Calculations on CuTa2O6 (Immm) with r2SCAN+U yield an energy above hull (E_hull) of 18 meV per atom, a crystallographic density D_x of 8.13 g/cm³ and a formation enthalpy with spin-orbit coupling of -2.652 eV/atom.
Calculations on C8H8Cl4N4Pt (Cmce) with r2SCAN+rVV10 yield an energy above hull (E_hull) of 268 meV per atom, a cohesion energy of 4.60 eV/atom, a crystallographic density D_x of 2.73 g/cm³ and a formation enthalpy with spin-orbit coupling of -0.163 eV/atom.
Calculations on C10H15Br2N3Zn (#2) with r2SCAN+rVV10 yield an energy above hull (E_hull) of 160 meV per atom, a cohesion energy of 4.42 eV/atom and a crystallographic density D_x of 2.04 g/cm³.
With r2SCAN+rVV10, we obtain for NiSb2Se4 (#12) an energy above hull (E_hull) of 18 meV per atom, a cohesion energy of 3.34 eV/atom, a crystallographic density D_x of 5.92 g/cm³ and a formation enthalpy with spin-orbit coupling of -0.292 eV/atom.